Computed values

r²SCAN gives CuRhZrHf [F4̄3m, No. 216] a bare conduction-electron plasma energy Ep of 4.77 eV, a lowest plasmon energy of 14.49 eV, a negative of the ratio of the real to the imaginary part of the permittivity at 633 nm of 0.37, a percentage of solar radiation absorbed by an opaque slab of 38 %, a VLT (10 nm film) of 42 % and an absorptive part ε2 of the interband dielectric function averaged from 800 to 2500 nm of 47.
HSE06 gives CuBaNaO₂ [P2/c, No. 13] a calculated E_gap of 3.72 eV.
r2SCAN+U predicts that FeMn₂NaO₆ [C2/m, No. 12] has a B0 of 69 GPa.
GW (G0W0@r2SCAN) predicts that ordered BaHf₀.₂₅Ti₀.₇₅O₃ [I4mm, No. 107] has a Z(VBM) of 0.74, a quasiparticle weight at the conduction band minimum of 0.75 and a calculated band gap with SOC of 3.85 eV.
r²SCAN gives a neutral O vacancy in WO3 [P4/nmm] (site 2c at 0.25 0.25 0.51, O-rich) (remark: Another defect let the crystal relax to a form that is 6 meV per atom lower, so the crystal is unstable at 0 K, and these numbers are for the undistorted form) a defect formation energy (no ionic relaxation) of 5.01 eV and a Δμ_tot of 0.0 μB.
r2SCAN with HSE06 band edges gives hafnium substituting for praseodymium in Pr₂(HPO₃)₃·H₂O [P2₁/c, No. 14] (4e Wyckoff site, (x, y, z) = (0.09, 0.21, 0.46)) (remark: 4f levels left out) a (+/-) defect level above the top of the valence band of 5.12 eV, a (+/-) defect level below the bottom of the conduction band of 2.30 eV, a (-/3-) defect level above the top of the valence band of 6.21 eV and a (-/3-) defect level below the bottom of the conduction band of 1.22 eV.
As measured, NiSi (Pnma) has a formation enthalpy of -89.6 kJ/mol, or -0.464 eV/atom (298 K). AM05 gives NiSi [C2] (remark: doubtful: it includes the strain energy of another functional's geometry) a formation enthalpy of -0.40 eV/atom.
r²SCAN gives AlCoMgLa₂ [P4/mmm, No. 123] a volume-normalized absorption cross section of a small nanosphere in water (400–700 nm) of 22 μm²/μm³ and a volume-normalized absorption cross section of a small nanosphere in water (700–1350 nm) of 5.1 μm²/μm³.